When the arsenic–chromium anti-site defect pair in Cr₂As in P4/nmm (charge: 0) is calculated with r2SCAN meta-GGA, the total energy change on exchanging the positions of two nearby atoms is 3.04 eV.